Simulation summary

* Al₅RhLa (P4/mmm), Zn substituting for Al (3-fold site), site fraction 1/20: PBEsol+DMFT maximum long-time d-shell magnetic moment in the paramagnetic phase 0.037 Bohr magnetons, largest instantaneous d-shell moment m_inst 1.112 Bohr magnetons